1. Pt3 S4 Se4 (space group No. 146): r2SCAN ρ 7.804 g/cm3, avg. NN distance rNN 2.291 Å, lattice parameter along the a axis 8.716 Å, cell parameter along the c axis 9.988 Å, mean separation ⟨d⟩ between selenium and its 3 closest neighbors 2.458 Å, mean separation ⟨d⟩ between sulfur and its 3 closest neighbors 2.395 Å
2. Tl(0001)/ML BiOI junction: r2SCAN+rVV10 unrelaxed work of adhesion 0.359 J/m^2, vertical distance between the monolayer and the surface 3.36 Å, contact work function 3.59 eV, change in vacuum level upon adsorption of the 2D material 0.605 eV
3. Cr1 Fe1 V2 (space group No. 123): r2SCAN T_Curie 1810 K, mean-field ordering temperature 2520 K, Curie–Weiss temperature -6000 K, energy width of the spin-wave spectrum 843 meV
4. (10-11) Cu2 P2 Sn1 surface (space group No. 164), 11.8 Å thick: HSE06 theoretical E_gap 0.00 eV
5. Ac1 I6 Na2 Rb1 (space group No. 146): r2SCAN+rVV10 average Rb Bader charge 0.84 e, average Na Bader charge 0.87 e, average Ac Bader charge 2.07 e, average I Bader charge -0.77 e
6. Nb2 Se6 Ta1 (space group No. 12): r2SCAN+rVV10 DOS at EF with SOC 0.44 per eV per atom
7. As1 Br1 Ce1 O4 (space group No. 12): r2SCAN 5d orbital population per Ce atom (occupied states) 1.4, centroid of the occupied Ce 5d PDOS (E_VBM = 0) -3.99 eV, 4f orbital population per Ce atom (occupied states) 0.9, centroid of the occupied Ce 4f PDOS (E_VBM = 0) -2.12 eV, 4s orbital population per As atom (occupied states) 0.5, centroid of the occupied As 4s PDOS (E_VBM = 0) -9.15 eV
8. PbGaPuO5 (space group C2/c): r2SCAN theoretical E_gap 1.06 eV
9. layered perovskite Ca₃Ti₂O₇, antisite Ti on the Ca sublattice, Wyckoff position 8b at (0.19, 0.24, 0.08): r2SCAN with HSE06 band edges (remark: further charges may be stable) transition level ε(+2/+1) measured from the VBM 3.81 eV
10. Ag1 Cl4 Rh1 (space group No. 12): r2SCAN+rVV10 hull distance 41 meV/atom, cohesion energy 3.18 eV atom⁻¹, ρ 4.49 g/cm3
11. Cl2 I2 K2 Mg1 (space group No. 139): G0W0+BSE median of the energy distribution of optical transitions 8.459 eV
12. Cu1 F3 O2 (space group No. 10): r2SCAN+rVV10 average Cu Bader charge 1.72 e, average O Bader charge 0.06 e, average F Bader charge -0.61 e
13. CsNiScBr6 (space group P312): r2SCAN+U+rVV10 valence-band effective DOS at 300 K 2.8e+20 cm⁻³, separation of the two highest valence bands in the VBM spin channel 0.00 eV, magnitude of the VBM offset between spin channels 0.15 eV
14. Ir2 La3 Sn7 (space group No. 65): r2SCAN La-5d N(EF) per eV per La atom 0.55, La-4f N(EF) per eV per La atom 0.12, Ir-5d N(EF) per eV per Ir atom 0.52, Sn-5s N(EF) per eV per Sn atom 0.047, Sn-5p N(EF) per eV per Sn atom 0.31
15. Ge1 Na4 P4 Sr2 (space group No. 9): r2SCAN+rVV10 hole mass 12° off the ab-plane normal 0.45 m0, mh* (12° from a) 1.8 m0, hole effective mass along [010] 2.1 m0
16. Sr-hardystonite (Sr₂ZnSi₂O₇), antisite Si on the Zn sublattice, at the allowed chemical potentials that minimize its formation energy: r2SCAN with HSE06 band edges (remark: further charges may be stable) E_form (EF at midgap) -0.01 eV
17. film of V₂GaC(0001) on CuGaO₂(11-20): r2SCAN+rVV10 (remark: this method failed a lab check: work of separation) work of interfacial separation 3.15 J/m^2
18. Ag1 C4 Cd3 O12 (space group No. 5): r2SCAN nearest-neighbour C–O distance 1.27 Å, nearest-neighbour Cd–O distance 2.23 Å, nearest-neighbour Ag–O distance 2.35 Å
19. (0 0 1) As1 O4 Pr1 surface (space group No. 88), 5.7 Å thick: PBEsol+U (remark: doubtful: it includes the strain energy of another functional's geometry) surface energy per unit area -0.07 J/m^2
20. Ba2 Li1 N4 Os1 (space group No. 11): r2SCAN Os-projected spin moment magnitude from a calculation with spin-orbit coupling 0.16 μB
21. BaGeF₆(01-12)/La₂Pd₂O₅(111) stack: r2SCAN+rVV10 with HSE06 band edges valence-band edge of BaGeF₆ above that of La₂Pd₂O₅ -4.71 eV, conduction-band edge of BaGeF₆ above that of La₂Pd₂O₅ 0.984 eV
22. C₂₀H₃₀F₆FeP (space group No. 12): r2SCAN+rVV10 average Fe Bader charge 0.93 e, average C Bader charge -0.07 e, average P Bader charge 4.00 e, average H Bader charge 0.05 e, average F Bader charge -0.83 e
23. (0 1 0) Au4 Pd4 Pt1 Ta1 surface (space group No. 65): r2SCAN WF 5.08 eV
24. Ir7 Pd1 Si4 (space group No. 121): PET-OMat-S (machine-learned potential) lowest optical phonon frequency at Γ (imaginary shown as negative) 80.43 cm^-1